Within r²SCAN with HSE06 band edges, a gold-for-zinc substitution in wurtzite ZnO is found to have a (+/0) donor level above the valence band of 0.83 eV, a (+/0) donor level below the conduction band of 1.70 eV, a (0/-) acceptor level above the valence band of 1.65 eV and a (0/-) acceptor level below the conduction band of 0.88 eV. Experimentally, ZnO (P63mc) has a defect level above the valence band of 0.45 eV (for Au, acceptor, photoluminescence).